Simulation summary

| formula | symmetry | method | remark | result |
|---|---|---|---|---|
| PtNiGe | P4/nmm, #129 | r2SCAN meta-GGA | - | unit-cell volume (6 atoms) 81.48 Å³ |
| Ga<sub>2</sub>BaB<sub>2</sub>O<sub>7</sub> | R32, #155 | SevenNet-l3i5 (machine-learned potential) | - | cell volume V (hexagonal axes, 36 atoms) 580.6 Å³ |
| face-centered cubic Tm | - | DFT (PBEsol) | - | cell volume (4 atoms) 126.0 Å³ |
| AlCuTe<sub>2</sub> | R-3m, #166 | DFT-LDA | - | unit-cell volume (hexagonal axes) 253.0 Å³; number of atoms in the cell 12 |
| SiO<sub>2</sub> | Cc, #9 | MACE-MPA-0 (machine-learned potential) | - | unit cell volume (24 atoms) 379.8 Å³ |
| Ti4InC2Se | P-6m2 | SevenNet-l3i5 (machine-learned potential) | - | unit cell volume (8 atoms) 115.8 Å³ |
| fergusonite LaNbO4 | C2/c | DFT (PBEsol) | - | cell volume V 325.8 Å³; number of atoms in the cell 24 |
| PtY<sub>2</sub>LiO<sub>6</sub> | P2<sub>1</sub>/c, #14 | r2SCAN meta-GGA | - | volume of the unit cell (Z = 2) 225.8 Å³ |
| VBa<sub>3</sub>O<sub>5</sub> | P4/ncc, #130 | r2SCAN meta-GGA | - | unit cell volume (36 atoms) 632.5 Å³ |
| In6N2P3Sb | Pm | DFT (PBEsol) | - | unit-cell volume 273.7 Å³; number of atoms in the cell 12 |
| InAlO<sub>3</sub> | R-3c, #167 | DFT (PBE) | - | volume of the conventional unit cell (hexagonal axes) 308.4 Å³; number of formula units Z 6 |
| PdNaCsSi<sub>2</sub> | P-6m2, #187 | HSE12 | - | unit cell volume (5 atoms) 186.5 Å³; volume per atom 37.31 Å³ |
| VNb<sub>3</sub>Se<sub>10</sub> | Pm, #6 | r2SCAN meta-GGA | - | conventional cell volume 392.5 Å³; number of formula units Z 1 |
| BiAgI<sub>4</sub> | Imma, #74 | optB86b-vdW | - | volume of the unit cell (24 atoms) 909.1 Å³ |
| YTiC | P4/nmm | HSE06 hybrid DFT | - | unit cell volume (Z = 2) 105.4 Å³ |
| SnAl<sub>2</sub>GaLa<sub>2</sub> | Amm2, #38 | r2SCAN meta-GGA | - | conventional cell volume (Z = 2) 309.8 Å³ |
| CrNb<sub>8</sub>Lu<sub>7</sub>C<sub>16</sub> | P-1, #2 | DFT (PBEsol) | - | unit cell volume (32 atoms) 381.1 Å³ |
| Fe<sub>2</sub>MnF<sub>9</sub> | C2/m, #12 | PBE+U | - | unit cell volume (Z = 2) 357.6 Å³ |
| SbN9 | R-3 | rVV10 | - | conventional cell volume (hexagonal axes) 861.8 Å³; number of formula units Z 6 |
| Sn<sub>3</sub>Y<sub>5</sub>N<sub>8</sub> | R-3m, #166 | HSE06 hybrid DFT | - | volume of the unit cell (hexagonal axes) 693.0 Å³; number of formula units Z 3 |
| CuAl3As2Se2 | P-4m2 | r²SCAN+rVV10 | - | unit cell volume 176.0 Å³; number of atoms in the cell 8 |
| rock-salt KI | - | DFT (PBEsol) | - | conventional cell volume (8 atoms) 345.2 Å³ |
| Sn<sub>4</sub>CdMgO<sub>6</sub> | P3m1, #156 | DFT (PBE) | - | unit-cell volume 225.2 Å³; number of atoms in the cell 12 |
| LuTl<sub>2</sub>SbS<sub>4</sub> | R-3m, #166 | r2SCAN meta-GGA | - | unit cell volume (hexagonal axes, Z = 3) 613.4 Å³ |
| Fe3Al | Fm-3m | r2SCAN meta-GGA | - | cell volume (16 atoms) 193.6 Å³ |
| AuFr<sub>2</sub>OH | P2<sub>1</sub>/m, #11 | r²SCAN+rVV10 | - | volume of the unit cell 299.8 Å³; number of atoms in the cell 10 |
| Zn<sub>2</sub>Cd<sub>2</sub>Se<sub>3</sub>Te | Cm, #8 | r²SCAN+rVV10 | - | cell volume (16 atoms) 427.6 Å³ |
| TaGe | F-43m | DFT (PBEsol) | - | cell volume (Z = 4) 193.1 Å³ |
| VHg | Pm-3m | r2SCAN meta-GGA | not the ground state; doubtful | unit cell volume (Z = 1) 36.67 Å³ |
| Na$_2$CoS$_2$ | Ibam, orthorhombic | DFT (PBEsol) | - | unit cell volume 385.0 Å³; number of formula units Z 4 |
| CaF2-type Al<sub>2</sub>Pt | - | r2SCAN meta-GGA | - | volume of the conventional unit cell 205.5 Å³; number of atoms in the cell 12; volume per atom 17.12 Å³ |
| VCoO<sub>4</sub> | Cmmm, #65 | PET-OMat-S (machine-learned potential) | - | unit cell volume 114.0 Å³; number of atoms in the cell 12 |